Computed values

r2SCAN+rVV10 predicts that orthorhombic KNaTe (#62) has a magnitude of e²qQ/h at the Na site of 0.498 MHz, a highest Na NQR frequency of 0.250 MHz, a main component V_zz of the EFG tensor at Te of 3.02 ×10²¹ V/m² and a tellurium electric field gradient (EFG) asymmetry parameter of 0.76.
HSE06 + SOC gives electron carriers in monoclinic Zn3TeSe2 (#9) a Seebeck coefficient (1e+18 cm⁻³ doping, 900 K) of -380 μV K⁻¹, a Seebeck coefficient (1e+19 cm⁻³ doping, 900 K) of -193 μV K⁻¹ and a Seebeck coefficient (1e+20 cm⁻³ doping, 900 K) of -67 μV K⁻¹.